Q: What does r2SCANh give for PbTi7O16 (P1)?
A: The total magnetic moment is 0.00 μB/formula unit.

Q: What does PBEsol give for trigonal ScAl2Ge2 (scandium aluminum germanide) (P-3m1, trigonal)?
A: The total magnetic moment is 0.00 μB/formula unit.

Task: estimate the r2SCAN result for monoclinic AlSr2H4I3 (P21, monoclinic).
Answer: total magnetic moment 0.00 μB/formula unit

Task: estimate the r2SCAN+U result for trigonal Rb2LiCoF6 (rubidium lithium cobalt fluoride) (P-3m1, trigonal).
Answer: total magnetic moment 0.00 μB/formula unit